Simulation summary

| compound | space group | theory | total spin moment [μB per formula unit] |
|---|---|---|---|
| ReHgO₃ | P1̄, no. 2 | r2SCAN+rVV10 | 0.00 |